First-principles data

crystal; symmetry; method; remark; result
Hg3SnSe4; No. 121; PET-MAD-S 1.6 (machine-learned potential); -; "unit cell volume 508.1 Å³; number of formula units Z 2"
Ni3CaO7; No. 148; r2SCAN+U; -; "unit cell volume (hexagonal axes) 739.9 Å³; number of formula units Z 6; volume per atom 11.21 Å³"
BaTi3O6; P4/mmm; GGA-PBEsol; -; unit cell volume (10 atoms) 117.4 Å³
SnZnO3; No. 8; rigid-ion Morse (force field); -; "unit cell volume (20 atoms) 238.0 Å³; volume per atom 11.90 Å³"
TiNiZn2; Fm-3m; r²SCAN; -; "unit cell volume 209.8 Å³; number of atoms in the cell 16; volume per atom 13.11 Å³"
GeSi5; No. 156; PET-OMat-S (machine-learned potential); -; "unit cell volume 250.7 Å³; number of atoms in the cell 12"
PbBa2SiSe6; No. 5; PET-MAD-S 1.6 (machine-learned potential); -; "unit cell volume 637.1 Å³; number of formula units Z 2; volume per atom 31.86 Å³"
MnPbTeO6; No. 149; r2SCAN+U; -; unit cell volume (9 atoms) 122.8 Å³
PtSeS; No. 11; r2SCAN+rVV10; -; "unit cell volume 120.6 Å³; number of formula units Z 2"
InSbTe4; No. 12; MACE-MPA-0 (machine-learned potential); -; "unit cell volume 381.1 Å³; number of formula units Z 2"
VFe3MnO8; No. 8; r²SCAN; -; unit cell volume (26 atoms) 288.1 Å³
GaBa; No. 2; HISS; -; unit cell volume (8 atoms) 270.8 Å³
Al5Ru; No. 189; r2SCAN+rVV10; -; "unit cell volume (6 atoms) 87.23 Å³; volume per atom 14.54 Å³"
NiBaH3; No. 221; r²SCAN; -; unit cell volume (Z = 1) 56.70 Å³
NiZnRb2Cl6; No. 164; MACE-MPA-0+D3(BJ) (machine-learned potential); -; unit cell volume (Z = 1) 252.6 Å³
GaCo; No. 166; r²SCAN; -; unit cell volume (hexagonal axes, Z = 45) 1092 Å³
AlCuNiIr; No. 47; r²SCAN; -; "unit cell volume (Z = 1) 49.46 Å³; volume per atom 12.37 Å³"
LaYRu6Si4; Pmmm; GGA-PBEsol; -; "unit cell volume (Z = 1) 192.3 Å³; volume per atom 16.03 Å³"
Ga3ScO6; R32; GGA-PBEsol; -; unit cell volume (hexagonal axes, 60 atoms) 612.3 Å³
Ruddlesden-Popper Ba2SnO4; I4/mmm; GGA-PBEsol; -; "unit cell volume 227.0 Å³; number of atoms in the cell 14; volume per atom 16.22 Å³"
Al2GeSiAs2O12; No. 35; r²SCAN; -; "unit cell volume 316.1 Å³; number of atoms in the cell 36"
CrTmSrO4; No. 14; PBE+U; -; "unit cell volume 367.4 Å³; number of formula units Z 4"
HgCu2O3; No. 166; SevenNet-0 (machine-learned potential); -; "unit cell volume (hexagonal axes) 214.7 Å³; number of atoms in the cell 18"
Co2Fe; No. 164; SevenNet-0 (machine-learned potential); doubtful: it relaxed to a cell whose proportions differ from the given one's by over 8%; "unit cell volume 32.33 Å³; number of formula units Z 1"
MoW5; No. 65; HSE; -; unit cell volume (12 atoms) 189.0 Å³
CdHf2B3; No. 164; r²SCAN; -; unit cell volume (Z = 2) 153.1 Å³
MgBF4Br; No. 138; r²SCAN; -; "unit cell volume 439.9 Å³; number of atoms in the cell 28"
ThCs2I6; No. 225; r²SCAN; -; "unit cell volume 1804 Å³; number of atoms in the cell 36; volume per atom 50.10 Å³"
LaSr2SbO6; No. 12; optB88-vdW; -; "unit cell volume 312.6 Å³; number of formula units Z 2"
Mn2Fe4GeGa; Amm2; SevenNet-0 (machine-learned potential); -; "unit cell volume (16 atoms) 191.8 Å³; volume per atom 11.99 Å³"
AlTi2N; No. 194; revPBE; -; "unit cell volume 107.4 Å³; number of formula units Z 2"
PdBaAs; No. 198; r²SCAN; -; "unit cell volume (12 atoms) 312.5 Å³; volume per atom 26.04 Å³"